First-principles data

With r2SCAN, we obtain for Nd2Cu2Hg (P4/mbm) a spectral width of the hyperbolic region of 0.00 eV, a chroma in the L*a*b* color space of 9, a CIE L* of 75, an a* (+ red, − green) of 1, a CIELAB b* of 9 and a smallest eigenvalue of the plasma frequency tensor of 3.74 eV.
Calculations on V5Mo4Co (P4/mmm, no. 123) with r2SCAN yield a net magnetization of 0.14 μ_B/atom.
With r2SCAN, we obtain for Fe5Al3 (Cmmm) a net magnetization of 1.49 μ_B/atom.
With r2SCAN, we obtain for LaPdSn (P-62m, no. 189) an energy of the highest-frequency phonon mode of 21 meV.
Calculations on Y3Rh8Zn (R3m, no. 160) with r2SCAN yield an electronic density of states at the Fermi level N(EF) of 0.66 per eV per atom.
With r2SCAN, we obtain for BaPd(PO4)2 (R-3, no. 148) (for T = 300 K) an upper cut-off frequency enclosing 50% of the integrated spectral thermal conductivity κ(ω) of 59 cm^-1 and an upper cut-off frequency enclosing 90% of the integrated spectral thermal conductivity κ(ω) of 220 cm^-1.
With r2SCAN, we obtain for the (101) NiZnAs surface (P-42m, no. 111) (NM calculation) a vacuum work function of 4.52 eV.
With r2SCAN, we obtain for Sr2NiAuSn4 (Amm2, no. 38) a computed bandgap of 0.00 eV.
With r2SCAN+D3(BJ)-ATM, we obtain for arsenic incorporated on the tellurium sublattice (site 1 of 2) in titanium ditelluride (P6_3mc, no. 186) (1/16 substitution) a density of states N(E) averaged over approximately EF ± 0.4 eV of 0.374 states/eV per atom.
With r2SCAN, we obtain for AgPd(SO4)2 (C2/m, no. 12) (for T = 300 K) a phonon thermal conductivity in the c direction inside one 100 nm grain of 0.86 W m⁻¹ K⁻¹.
With PET-OMat-S (machine-learned potential), we obtain for TiMoFe2As4 (Pm, no. 6) a heat of formation of -0.32 eV/atom.
Calculations on Sc2CoZnC (P4/mmm, no. 123) with r2SCAN yield a Sc 3d orbital occupancy per atom of 2.0, a mean energy of the filled scandium 3d states measured from the Fermi level of -2.32 eV, a Co 3d orbital occupancy per atom of 7.6, a mean energy of the filled cobalt 3d states measured from the Fermi level of -2.68 eV, a Zn 3d orbital occupancy per atom of 9.9 and a mean energy of the filled zinc 3d states measured from the Fermi level of -7.44 eV.